First-principles data

formula, symmetry, functional, remark, result
CaEu2MoO6, #14, r²SCAN, -, Mo NQCC (absolute value) 1.93 MHz; max. NQR freq. (Mo) 0.559 MHz
RbAgNdCl5, #15, HSE06, 4f levels left out, calculated bandgap 4.78 eV